Simulation summary

At the r2SCAN meta-GGA level, barium zinc oxide (BaZnO2) [Cmcm, no. 63] (at 600 K) shows a lattice thermal conductivity along the a axis within a single 100 nm grain of 2.5 W/m·K, a phonon thermal conductivity in the b direction inside one 100 nm grain of 1.4 W/m·K and an intragranular κ_lat along the c axis (grain size 100 nm) of 1.9 W/m·K.